Simulation summary

compound & symmetry & method & result \\
\hline
Cu$_{4}$ZrIn & F-43m & optB88-vdW & unit cell volume (Z = 4) 359.3 Å³ \\
ordered Mg$_{0.25}$Cd$_{0.5}$Zn$_{0.25}$Se & Amm2 & PET-OMAD-S+D3(BJ) (machine-learned potential) & unit cell volume (16 atoms) 404.3 Å³ \\
Ga$_{4}$Au$_{2}$Hf$_{3}$ & C2/m & r²SCAN & unit cell volume 316.1 Å³; number of formula units Z 2 \\
Cu$_{2}$Fe$_{7}$Y$_{3}$ & R-3m & r²SCAN & unit cell volume (hexagonal axes) 567.0 Å³; number of formula units Z 3 \\
Sn$_{2}$HfGeO$_{8}$ & Cmm2 & MACE-MPA-0 (machine-learned potential) & unit cell volume 283.8 Å³; number of atoms in the cell 24 \\
LiTe$_{2}$S & Cm & rVV10 & unit cell volume 212.9 Å³; number of formula units Z 2 \\
C$_{4}$H$_{10}$O$_{3}$Se$_{3}$ & P1 & r2SCAN+D3 & unit cell volume (20 atoms) 240.2 Å³; volume per atom 12.01 Å³ \\
SnS2 & Ibam & rVV10 & unit cell volume (12 atoms) 350.0 Å³ \\